At the PBEsol+U level, MoLi₂Se₄ [Fd3̄m, cubic] shows a unit-cell volume of 1268 Å³ and a number of atoms in the cell of 56.
According to PBEsol, GaScN₂ [R3̄m, rhombohedral] has a unit-cell volume (hexagonal axes) of 124.1 Å³ and a number of atoms in the cell of 12.
According to PBE, Al₉Ti [Cmmm, orthorhombic] has a unit-cell volume (Z = 2) of 324.8 Å³.
At the r2SCAN level, CaTl₂F₄ [Pbam, orthorhombic] shows a unit-cell volume of 267.0 Å³ and a number of atoms in the cell of 14.